Simulation summary

MnFe2Ni (R-3m) / DFT-r2SCAN / unit cell volume (hexagonal axes, 12 atoms): 146.7 Å³
Mg4PtAu3Sb4 (P-43m) / DFT-r2SCAN / unit cell volume (Z = 1): 264.3 Å³